First-principles data

* hexagonal La3AgSiS7 [#173]: PBE unit-cell volume (24 atoms) 556.1 Å³
* tetragonal Ta2MnFe [#123]: PBE cell volume 57.39 Å³, number of atoms in the cell 4
* orthorhombic Cs2PtHgCd [#71]: r2SCAN volume of the unit cell 343.6 Å³, number of formula units Z 2
* orthorhombic CoZnGa [#47]: r2SCAN cell volume (Z = 1) 44.10 Å³
* hexagonal MnZn3 [#187]: PBE (remark: not the ground state) unit cell volume (4 atoms) 55.63 Å³
* Ge4OS3 [Pm]: rev-vdW-DF2 unit cell volume (8 atoms) 158.3 Å³, volume per atom 19.78 Å³
* Ti5Si2C3 MAX phase: r2SCAN cell volume (hexagonal axes) 370.5 Å³, number of atoms in the cell 30, volume per atom 12.35 Å³
* CaGeP2O8 [C2/m]: r2SCAN cell volume V 276.6 Å³, number of formula units Z 2, volume per atom 11.52 Å³
* trigonal MgCdS2 [#156]: MACE-MPA-0 (machine-learned potential) volume of the unit cell 98.77 Å³, number of formula units Z 1, volume per atom 24.69 Å³
* scheelite-type LaAsO4: MACE-MPA-0 (machine-learned potential) cell volume (Z = 4) 327.6 Å³
* hexagonal DyIr3B2 [#191]: r2SCAN unit cell volume 79.92 Å³, number of formula units Z 1, volume per atom 13.32 Å³
* InTiZnGa [Pmmm]: HSE06 volume of the unit cell (Z = 1) 67.39 Å³
* trigonal PbCa2CuSi2O8 [#164]: r2SCAN unit cell volume (Z = 1) 170.0 Å³
* monoclinic ordered Cd0.4Zn0.6Se0.1S0.3Te0.6 [#8]: PBEsol volume of the conventional unit cell 1079 Å³, number of atoms in the cell 40, volume per atom 26.97 Å³
* orthorhombic InPd4Bi2Sb [#44]: PET-MAD-S 1.6 (machine-learned potential) unit cell volume (Z = 2) 344.3 Å³
* monoclinic Y3Ni6N [#11]: r2SCAN unit cell volume 307.6 Å³, number of atoms in the cell 20
* rhombohedral GaTlF6 [#148]: TPSSh cell volume V (hexagonal axes) 341.9 Å³, number of formula units Z 3, volume per atom 14.24 Å³
* monoclinic ordered SnS0.25Te0.75 [#12]: r2SCAN cell volume V 483.0 Å³, number of atoms in the cell 16
* rhombohedral Zr3NbC2N2 [#166]: PBEsol cell volume (hexagonal axes) 283.6 Å³, number of atoms in the cell 24, volume per atom 11.82 Å³
* Hf2SiGeO8 [I-4m2]: MS2 unit cell volume (24 atoms) 265.3 Å³
* Sc6IrTe2 [P-62m]: PET-OMAD-S (machine-learned potential) conventional cell volume (9 atoms) 192.1 Å³
* Mg2Zn5Se2Te5 [R3m]: r2SCAN unit cell volume (hexagonal axes, Z = 3) 1178 Å³
* tetragonal Ta3WOs4B2 [#127]: PBE unit cell volume 279.2 Å³, number of formula units Z 2, volume per atom 13.96 Å³
* trigonal SnHf3O8 [#156]: PBEsol unit cell volume (Z = 1) 354.4 Å³, volume per atom 29.54 Å³
* tetragonal CdIn2GeN4 [#121]: r2SCAN cell volume 229.0 Å³, number of atoms in the cell 16, volume per atom 14.31 Å³
* tetragonal KSrIr4Si4 [#123]: r2SCAN unit cell volume 189.1 Å³, number of formula units Z 1
* monoclinic Au4PdIn [#12]: PET-OMat-S (machine-learned potential) cell volume (12 atoms) 216.7 Å³
* trigonal TiMoN2 [#164]: PBEsol volume of the conventional unit cell 38.45 Å³, number of formula units Z 1
* tetragonal Li3MgSi4 [#76]: r2SCAN unit cell volume 511.0 Å³, number of atoms in the cell 32, volume per atom 15.97 Å³
* scheelite-type NaO4I [I41/a]: MACE-MPA-0 (machine-learned potential) unit-cell volume 383.5 Å³, number of formula units Z 4
* monoclinic Cs2BaCu2Cl6 [#12]: r2SCAN+rVV10 cell volume (Z = 2) 697.0 Å³
* ZrF3 [P63/mcm]: rev-vdW-DF2 conventional cell volume (8 atoms) 122.5 Å³, volume per atom 15.31 Å³